Simulation summary

Q: What does r2SCAN+rVV10 give for a-Si–N–O (40 at.% Si, 40 at.% N and 20 at.% O) (remark: a learned potential made the glass)?
A: The electronic dielectric constant is 3.45 and the static dielectric constant is 7.02.

Task: estimate the r2SCAN+rVV10 result for amorphous Ti88Mg12 oxide (remark: a learned potential made the glass).
Answer: electronic dielectric constant 5.41 and static dielectric constant 29.0